formula; symmetry; theory; unit cell volume (8 atoms) [Å³]
Co3N; P6322; r²SCAN; 76.13